Simulation summary

When a Ba substitutional on Cs in trigonal CsK2Ho(PO4)2 [P-3m1, no. 164] is calculated with r2SCAN with HSE06 band edges, the zero phonon line (hole capture at charge 0) is 5.26 eV, the relaxation energy (hole capture at charge 0) is 1.60 eV, the mean phonon energy (hole capture at charge 0) is 46 meV, the classical barrier to nonradiative capture (hole capture at charge 0) is 2.09 eV, the emission peak if radiative (hole capture at charge 0) is 3.66 eV and the emission width at 300 K (hole capture at charge 0) is 0.76 eV.

When a missing N atom in tetragonal SrTiN2 [P4/nmm, no. 129] (Wyck. 2a, frac. coords. 0.75 0.25 0) is calculated with r2SCAN with HSE06 band edges, the zero phonon line (hole capture at charge +1) is 1.00 eV and the mean phonon energy (hole capture at charge +1) is 65 meV.

When As vacancy in CsCdAsSe3 [P21/c] is calculated with r2SCAN+rVV10 with HSE06 band edges (remark: further charges may be stable), the zero phonon line (electron capture at charge +1) is 1.53 eV, the relaxation energy (electron capture at charge +1) is 0.81 eV, the emission peak if radiative (electron capture at charge +1) is 0.72 eV and the emission width at 300 K (electron capture at charge +1) is 0.49 eV.

We ran r2SCAN with HSE06 band edges on a N substitutional on O in orthorhombic BeSeO3·H2O [P2_12_12_1, no. 19] (Wyck. 4a, frac. coords. 0.09 0.09 0.08) and found that its zero phonon line (electron capture at charge 0) is 4.28 eV, its relaxation energy (electron capture at charge 0) is 1.70 eV, its mean phonon energy (electron capture at charge 0) is 100 meV, its lower bound on the Huang Rhys factor (electron capture at charge 0) is 17.1, its classical barrier to nonradiative capture (electron capture at charge 0) is 0.98 eV and its emission peak if radiative (electron capture at charge 0) is 2.59 eV.

We ran r2SCAN with HSE06 band edges on interstitial Zr in SrZr(PO4)2 [P-1] and found that its zero phonon line (hole capture at charge +3) is 3.07 eV, its relaxation energy (hole capture at charge +3) is 1.27 eV, its mean phonon energy (hole capture at charge +3) is 69 meV, its lower bound on the Huang Rhys factor (hole capture at charge +3) is 18.3, its classical barrier to nonradiative capture (hole capture at charge +3) is 0.64 eV and its emission peak if radiative (hole capture at charge +3) is 1.80 eV.

When a Hg self-interstitial in monoclinic Hg(NO3)(OH) (mercury(II) hydroxide nitrate) [P2_1/c, no. 14] is calculated with r2SCAN+rVV10 with HSE06 band edges (remark: further charges may be stable), the zero phonon line (hole capture at charge 0) is 2.00 eV, the relaxation energy (hole capture at charge 0) is 0.97 eV, the mean phonon energy (hole capture at charge 0) is 49 meV, the classical barrier to nonradiative capture (hole capture at charge 0) is 0.27 eV, the emission peak if radiative (hole capture at charge 0) is 1.03 eV and the emission width at 300 K (hole capture at charge 0) is 0.60 eV.

We ran r2SCAN with HSE06 band edges on Sn on Ga's site in LiGaSi2O6 [C2/c] (remark: The perfect crystal gains by a distortion that a defect or a carrier set off in another calculation, so it is probably unstable at 0 K, and these numbers are for the undistorted form) and found that its zero phonon line (hole capture at charge -1) is 4.86 eV, its relaxation energy (hole capture at charge -1) is 1.57 eV, its mean phonon energy (hole capture at charge -1) is 66 meV, its lower bound on the Huang Rhys factor (hole capture at charge -1) is 23.9, its classical barrier to nonradiative capture (hole capture at charge -1) is 1.72 eV and its emission peak if radiative (hole capture at charge -1) is 3.29 eV.

When a W interstitial defect in GaN (gallium nitride) is calculated with DD-RSH-CAM (remark: further charges may be stable), the zero phonon line (hole capture at charge +2) is 1.84 eV and the emission width at 300 K (hole capture at charge +2) is 0.57 eV.

When a missing As atom in alpha-BaZn2As2 (on the 4c site with fractional coordinates (0.35, 0.25, 0.04)) is calculated with r2SCAN with HSE06 band edges (remark: further charges may be stable), the zero phonon line (hole capture at charge -2) is 0.62 eV, the relaxation energy (hole capture at charge -2) is 0.25 eV, the mean phonon energy (hole capture at charge -2) is 15 meV, the lower bound on the Huang Rhys factor (hole capture at charge -2) is 17.0, the classical barrier to nonradiative capture (hole capture at charge -2) is 0.14 eV and the emission peak if radiative (hole capture at charge -2) is 0.37 eV.

When a Be self-interstitial in hexagonal SrBe3O4 [P-62c, no. 190] is calculated with r2SCAN with HSE06 band edges, the zero phonon line (hole capture at charge +1) is 3.45 eV, the relaxation energy (hole capture at charge +1) is 2.11 eV, the emission peak if radiative (hole capture at charge +1) is 1.35 eV and the emission width at 300 K (hole capture at charge +1) is 0.92 eV.

We ran r2SCAN with HSE06 band edges on a missing Cs atom in β-cesium sulfate (on the 4c site with fractional coordinates (0.33, 0.25, 0.91)) (remark: further charges may be stable) and found that its zero phonon line (electron capture at charge 0) is 5.43 eV, its relaxation energy (electron capture at charge 0) is 1.28 eV, its mean phonon energy (electron capture at charge 0) is 78 meV, its classical barrier to nonradiative capture (electron capture at charge 0) is 3.34 eV, its emission peak if radiative (electron capture at charge 0) is 4.14 eV and its emission width at 300 K (electron capture at charge 0) is 0.78 eV.

We ran r2SCAN with HSE06 band edges on Ba on Rb's site in Rb2Cu2TiS4 [P42/mcm] (remark: further charges may be stable) and found that its zero phonon line (hole capture at charge 0) is 2.02 eV, its relaxation energy (hole capture at charge 0) is 0.18 eV, its emission peak if radiative (hole capture at charge 0) is 1.84 eV and its emission width at 300 K (hole capture at charge 0) is 0.23 eV.